O7STeTh (#14) (gap: HSE06, wavelength: 589, thickness: 500) was studied in DFT (r2SCAN), where its calculated Kane energy E_P of the lowest direct interband transition equals 0.57 eV.
Au2Hf (#139) was studied in r²SCAN+rVV10, where its maximum local magnetic moment equals 0.09 Bohr magnetons, its μ_0M equals 0.04 T, its magnitude of the spin polarisation P at the Fermi energy equals 26 % and its energy of the lowest non-ferromagnetic order relative to the ferromagnetic state equals 4 meV per magnetic atom.
WSe2 containing 10^18 As atoms/cm³, grown at 1000 °C and anion richness 0.1 (0 = anion-poor, 1 = anion-rich) was studied in r²SCAN, where its log₁₀ of the free-hole density n_h in cm⁻³ equals 17.72, its acceptor ionization energy E_A equals 0.0903 eV and its solute supersaturation Δμ equals -0.752 eV.
A neutral Mg-on-Rh antisite in MgZnRh4O8 (F-43m) (28-atom cell, from the pure elements) was studied in LAK (remark: doubtful: it includes the strain energy of another functional's geometry), where its formation energy equals -3.92 eV.